{"formula": "orthorhombic CaCd₂ZnO₄", "sg": "Imma", "xc": "GGA-PBEsol", "Θ_D (elastic) [K]": 304.1}